compound; symmetry; system; theory; remark; result
NbAu8; I4/mmm; -; PBEsol+DMFT; -; electronic heat capacity coefficient 15.057 mJ/(mol K²)
tetragonal W₈Ru; I4/mmm, tetragonal; -; r2SCAN; -; "formation energy relative to the convex hull 102 meV atom⁻¹; crystal binding energy relative to isolated atoms 7.69 eV per atom; density of states at the Fermi energy 0.69 per eV per atom; bare Sommerfeld coefficient 14.67 mJ/(mol K²); mass density 18.46 g/cm3; ΔHf (incl. SOC) 0.100 eV per atom"
Fe2Rh; Cmmm; -; r2SCAN; -; "formation energy relative to the convex hull 0.0 meV atom⁻¹; crystal binding energy relative to isolated atoms 5.12 eV per atom; density of states at the Fermi energy 0.22 per eV per atom; bare Sommerfeld coefficient 1.56 mJ/(mol K²); mass density 9.24 g/cm3"
orthorhombic CrIr₃ (001); Pmmn, orthorhombic; film thickness 9.3 Å; PBEsol+DMFT; -; electronic heat capacity coefficient 18.040 mJ/(mol K²)
Cu2CdSiSe4; Pmn21; -; r2SCAN+rVV10, quasi-harmonic to first order, at constant pressure, with the electrons' part, if any; -; heat capacity at constant pressure at 300 K (r2SCAN) 188.0 J/(mol K)
hexagonal LaRh₆SiAs₃; P-6m2, hexagonal; -; r2SCAN; -; "formation energy relative to the convex hull 0.0 meV atom⁻¹; crystal binding energy relative to isolated atoms 5.40 eV per atom; density of states at the Fermi energy 0.48 per eV per atom; bare Sommerfeld coefficient 12.4 mJ/(mol K²); mass density 9.78 g/cm3"
ZrTaC2; R-3m; -; r2SCAN; -; "formation energy relative to the convex hull 0.0 meV atom⁻¹; crystal binding energy relative to isolated atoms 8.12 eV per atom; density of states at the Fermi energy 0.27 per eV per atom; bare Sommerfeld coefficient 2.60 mJ/(mol K²); mass density 10.26 g/cm3; ΔHf (incl. SOC) -0.893 eV per atom"
tetragonal ScTiCo₂ (110); P4/mmm, tetragonal; film thickness 8.4 Å; PBEsol+DMFT; -; electronic heat capacity coefficient 11.240 mJ/(mol K²)
SrCa8As6; R-3; -; r2SCAN+rVV10; -; "vibrational entropy S_vib at T = 50 K 60 J/(mol K); vibrational entropy S_vib at T = 100 K 192 J/(mol K); vibrational entropy S_vib at T = 200 K 402 J/(mol K); vibrational entropy S_vib at T = 298 K 540 J/(mol K); vibrational entropy S_vib at T = 600 K 795 J/(mol K); vibrational entropy S_vib at T = 1000 K 984 J/(mol K)"
orthorhombic Zr₆CuZn₅; Immm, orthorhombic; -; r2SCAN; -; "formation energy relative to the convex hull 19 meV atom⁻¹; crystal binding energy relative to isolated atoms 4.06 eV per atom; density of states at the Fermi energy 0.58 per eV per atom; bare Sommerfeld coefficient 16.4 mJ/(mol K²); mass density 7.13 g/cm3"
amorphous Si39Hf36Al25 oxide; -; -; r2SCAN+rVV10; a learned potential made the glass; "lattice vibrational entropy at 300 K 1.98 k_B per atom; E_ZPE 87.4 meV atom⁻¹"
elpasolite Rb₂NaCrF₆; -; -; r2SCAN+U; -; "vibrational entropy S_vib at T = 50 K 27 J/(mol K); vibrational entropy S_vib at T = 100 K 90 J/(mol K); vibrational entropy S_vib at T = 200 K 201 J/(mol K); vibrational entropy S_vib at T = 298 K 283 J/(mol K); vibrational entropy S_vib at T = 600 K 444 J/(mol K); vibrational entropy S_vib at T = 1000 K 569 J/(mol K)"
V3S2; I4/mmm; at 1.5 GPa; PBEsol+DMFT; -; electronic heat capacity coefficient 8.900 mJ/(mol K²)
ScRu2Ge2; I4/mmm; element: Sc; r2SCAN, harmonic, at constant volume; -; constant-volume heat capacity at 298 K (r2SCAN, harmonic approximation) 115.5 J/(mol K)
orthorhombic Ni₅Al₃; Cmmm, orthorhombic; +1% (100) biaxial strain; PBEsol+DMFT; -; electronic heat capacity coefficient 13.656 mJ/(mol K²)
orthorhombic Ti₂Pt₃Al; Cmmm, orthorhombic; -; r2SCAN; -; "formation energy relative to the convex hull 41 meV atom⁻¹; crystal binding energy relative to isolated atoms 6.00 eV per atom; density of states at the Fermi energy 0.68 per eV per atom; bare Sommerfeld coefficient 9.60 mJ/(mol K²); mass density 12.97 g/cm3; E_coh (SOC) 5.72 eV per atom"